First-principles data

We ran r²SCAN+rVV10 on CdI8Li6 (Fm-3m) and found that its electron density of states mass is 0.36 m_e, its effective density of conduction states at 300 K is 5.5e+18 per cm³, its distance to the next conduction band is 2.14 eV, its hole mass is 1.9 m_e, its hole density of states mass is 11 m_e and its effective density of valence states at 300 K is 8.9e+20 per cm³.
We ran r²SCAN on AuCa2NRh (P4/mmm) and found that its field gradient Vzz (N) is -3.32 ×10²¹ V/m², its field gradient's asymmetry (N) is 0.00, its quadrupole coupling size (N) is 1.64 MHz and its highest NQR line (N) is 1.23 MHz.